First-principles data

Q: What does DFT (PBE) give for CsCl-type NiAl?
A: The conventional cell volume (Z = 1) is 24.23 Å³.

Q: What does PET-OMat-S (machine-learned potential) give for Ag1 Al1 Pt1 Ru1 (F-43m)?
A: The cell volume V is 242.4 Å³, the number of formula units Z is 4 and the volume per atom is 15.15 Å³.

Q: What does DFT (PBEsol) give for Ta3AlC (Cmcm)?
A: The conventional cell volume is 291.9 Å³ and the number of formula units Z is 4.

Q: What does DFT-LDA give for S1 Se7 Zr4 (Cm)?
A: The volume of the unit cell is 566.5 Å³, the number of formula units Z is 2 and the volume per atom is 23.61 Å³.

Q: What does DFT (r2SCAN) give for Ga2 Mn1 Ni1 (I4/mmm)?
A: The unit cell volume is 104.6 Å³ and the number of atoms in the cell is 8.

Q: What does DFT-LDA give for Ba2 Bi1 Pb1 S6 (P4/mmm)?
A: The unit cell volume (Z = 1) is 271.9 Å³.

Q: What does DFT (r2SCAN) give for Hf3Pb (I4/mmm)?
A: The cell volume V is 178.0 Å³ and the number of formula units Z is 2.

Task: estimate the PET-OMat-S (machine-learned potential) result for Pt5 Ta1 (Cmmm).
Answer: unit cell volume 190.1 Å³ and number of atoms in the cell 12

Task: estimate the DFT (PBEsol) result for Cs1 S2 Sb1 (R3m).
Answer: cell volume (hexagonal axes) 339.5 Å³, number of atoms in the cell 12 and volume per atom 28.29 Å³

Task: estimate the DFT (r2SCAN) result for Al2 Mn1 Sn1 (P1).
Answer: volume of the unit cell 1488 Å³ and number of atoms in the cell 76

Q: What does TPSS give for SrAlF6 (Fm-3m)?
A: The volume of the conventional unit cell (Z = 4) is 608.3 Å³.

Task: estimate the r2SCAN+rVV10 result for PaTe2Cl2 (C2/m).
Answer: volume of the conventional unit cell 611.2 Å³, number of formula units Z 4 and volume per atom 30.56 Å³